{"formula": "SrPt3Ga6", "sg": "P21/m", "xc": "r2SCAN", "ΔH_f [eV per atom]": -0.68}